{"compound": "La2MgIr5B2", "space_group": "P4/mbm", "method": "r2SCAN meta-GGA", "permittivity at 633 nm (ε1)": 5.5, "permittivity at 633 nm (ε2)": 21}